## KAgC2 (P4/mmm), (110) surface, 12.0 Å film
TASK results
surface electron affinity (EA): 1.53 eV

## TlHg₃As₂Cl₃ (Pbcm)
r2SCAN+rVV10 results
Vzz(Tl): -4.71 ×10²¹ V/m²
electric field gradient asymmetry η at the thallium nucleus: 0.49
Vzz(As): 12.3 ×10²¹ V/m²
electric field gradient asymmetry η at the arsenic nucleus: 0.13
magnitude of the As quadrupole coupling constant: 92.7 MHz
highest nuclear quadrupole resonance frequency of arsenic: 46.5 MHz

## PuNi₄Cd (F4̄3m)
DFT-r2SCAN results
total magnetic moment per atom: 0.07 μB per atom

## LaTiF₆ (Immm)
r2SCAN+U results
absolute difference between majority- and minority-spin VBM energies: 4.66 eV
spin splitting between the conduction band edges: 0.61 eV

## ordered W₀.₅Mo₀.₅S₁.₅Te₀.₅ (R3m), neutral tellurium vacancy, 54-atom supercell, elemental reference states
SCAN+rVV10 results
remark: doubtful: it includes the strain energy of another functional's geometry
E_f: 1.27 eV

## TlCa2Mo2ReO12 (C2/c)
DFT-r2SCAN results
average surface energy γ_avg of the Wulff particle: 0.21 J/m2
area fraction of the dominant facet family in the Wulff shape: 63 %
flatness of the crystal's equilibrium form: 3.91
degree of elongation of the equilibrium particle shape: 1.09
energy of formation for a particle 5 nanometres in size: -2.334 eV/atom

## La₃Ni₃Zn (Cmcm)
DFT-r2SCAN results
real part of the dielectric constant at a wavelength of 633 nm: -1.4
imaginary part of the dielectric constant at a wavelength of 633 nm: 21

## Pd2Zn4GaAl (P-6m2)
DFT-r2SCAN results
bulk modulus B: 119 GPa

## yavapaiite-type BaGe(PO4)2 (C2/m)
DFT-r2SCAN results
phosphorus 3p occupation number per atom: 1.1
DOS-weighted average of E − E_VBM over occupied P 3p states: -5.11 eV
oxygen 2p occupation number per atom: 5.1
DOS-weighted average of E − E_VBM over occupied O 2p states: -2.77 eV

## SnMoO2 (P2/c)
r2SCAN+U+rVV10 results
Vzz(Sn): 13.6 ×10²¹ V/m²
electric field gradient asymmetry η at the tin nucleus: 0.07
Vzz(Mo): 3.71 ×10²¹ V/m²
electric field gradient asymmetry η at the molybdenum nucleus: 0.28
magnitude of the Mo quadrupole coupling constant: 1.97 MHz
highest nuclear quadrupole resonance frequency of molybdenum: 0.584 MHz

## IrCo3Si2 (Pmc21)
DFT-PBEsol results
unit-cell edge length a: 3.724 angstrom
lattice constant b: 7.050 angstrom
unit-cell parameter c: 5.112 angstrom
ρ_calc: 10.52 g/cm^3
average distance from each atom to its closest neighbor: 2.297 angstrom
mean separation ⟨d⟩ between iridium and its 13 closest neighbors: 2.604 angstrom

## PdTiTeO₆ (P3̄1c)
DFT-r2SCAN results
Vzz(O): 9.67 ×10²¹ V/m²
electric field gradient asymmetry η at the oxygen nucleus: 0.74
magnitude of the O quadrupole coupling constant: 5.99 MHz
highest nuclear quadrupole resonance frequency of oxygen: 1.65 MHz